Simulation summary

According to DFT-r2SCAN, MoNiN2 in P6_3/mmc, hexagonal has a net moment per formula unit of 0.00 μB.
At the r²SCAN+rVV10 level, Y5As2Se in Pnma, orthorhombic shows a total magnetic moment per formula unit of 0.00 μB.